Calculated properties

formula; symmetry; theory; result
Nb4V2Si5; Ibam; DFT-r2SCAN; volume of the conventional unit cell (44 atoms) 642.4 Å³
CaMgHf2O6; R-3; DFT-r2SCAN; "unit cell volume (hexagonal axes, 60 atoms) 748.8 Å³; volume per atom 12.48 Å³"
CaZrO3; I4/mcm; DFT-HSE06; "cell volume V 263.1 Å³; number of formula units Z 4"
monoclinic CoIn11Mo12O48; Cm; r2SCAN+U; "unit cell volume (Z = 2) 1728 Å³; volume per atom 12.00 Å³"
Ac3Si6N11; P-421m; DFT-r2SCAN; unit cell volume (40 atoms) 525.2 Å³
orthorhombic tungsten digermanide (WGe2); Fddd; DFT-PBEsol; volume of the conventional unit cell (24 atoms) 359.7 Å³
orthorhombic aluminum chloride oxide (AlOCl); Pmmn; r2SCAN+D3(BJ); unit cell volume (Z = 2) 88.34 Å³
NiBiAs; P21/c; DFT-r2SCAN; "unit cell volume (12 atoms) 237.4 Å³; volume per atom 19.78 Å³"
orthorhombic Ni3GeS5; Pmn21; r2SCAN+rVV10; "volume of the unit cell 1194 Å³; number of formula units Z 8"
orthorhombic CdHg2Zn2Te5; Imm2; PET-OMAD-S (machine-learned potential); "unit cell volume 635.9 Å³; number of atoms in the cell 20"
tetragonal ScMgTi2N; P4/mmm; DFT-r2SCAN; unit cell volume (5 atoms) 78.75 Å³
Rh3InBi2; P63/mcm; rev-vdW-DF2; "conventional cell volume 253.3 Å³; number of atoms in the cell 12"